DFT results

When wurtzite-kesterite Ag2ZnSiS4 (+3% uniaxial strain parallel to [010]) is calculated with HSE06 hybrid DFT, the longest distance from Si to its first shell of neighbours is 2.143 Å and the mean transverse strain is -0.975 %.